the zinc manganese tin oxide ZnMnSn2O6 (No. 146) was studied in r2SCAN+U, where its square root of the per-axis mean-square displacement (MSD) of Zn at 0 K equals 0.044 angstrom, its square root of the per-axis mean-square displacement (MSD) of Mn at 0 K equals 0.043 angstrom, its square root of the per-axis mean-square displacement (MSD) of Sn at 0 K equals 0.031 angstrom and its square root of the per-axis mean-square displacement (MSD) of O at 0 K equals 0.054 angstrom.
Within DFT-r2SCAN, L12 Pt3In is found to have a square root of the per-axis mean-square displacement (MSD) of Pt at 0 K of 0.031 angstrom and a square root of the per-axis mean-square displacement (MSD) of In at 0 K of 0.035 angstrom.
Within r2SCAN+rVV10, ordered Cd0.5Zn0.5Te (No. 115) is found to have a square root of the per-axis mean-square displacement (MSD) of Cd at 0 K of 0.047 angstrom, a square root of the per-axis mean-square displacement (MSD) of Zn at 0 K of 0.052 angstrom and a square root of the per-axis mean-square displacement (MSD) of Te at 0 K of 0.041 angstrom.
Within DFT-r2SCAN, BaAu (Pnma) is found to have a square root of the per-axis mean-square displacement (MSD) of Ba at 0 K of 0.044 angstrom and a square root of the per-axis mean-square displacement (MSD) of Au at 0 K of 0.043 angstrom.
Within DFT-r2SCAN, post-perovskite calcium iridate is found to have a square root of the per-axis mean-square displacement (MSD) of Ca at 0 K of 0.046 angstrom, a square root of the per-axis mean-square displacement (MSD) of Ir at 0 K of 0.025 angstrom and a square root of the per-axis mean-square displacement (MSD) of O at 0 K of 0.052 angstrom.
the rubidium iridium fluoride Rb2IrF6 (No. 164) was studied in DFT-r2SCAN, where its square root of the per-axis mean-square displacement (MSD) of Rb at 0 K equals 0.052 angstrom, its square root of the per-axis mean-square displacement (MSD) of Ir at 0 K equals 0.035 angstrom and its square root of the per-axis mean-square displacement (MSD) of F at 0 K equals 0.071 angstrom.
Within r2SCAN+U, Mg5NiO6 (C2/m) is found to have a square root of the per-axis mean-square displacement (MSD) of Mg at 0 K of 0.047 angstrom, a square root of the per-axis mean-square displacement (MSD) of Ni at 0 K of 0.037 angstrom and a square root of the per-axis mean-square displacement (MSD) of O at 0 K of 0.051 angstrom.
Within r2SCAN+rVV10, MnAsSe4 (No. 12) is found to have a square root of the per-axis mean-square displacement (MSD) of Mn at 0 K of 0.043 angstrom, a square root of the per-axis mean-square displacement (MSD) of As at 0 K of 0.044 angstrom and a square root of the per-axis mean-square displacement (MSD) of Se at 0 K of 0.044 angstrom.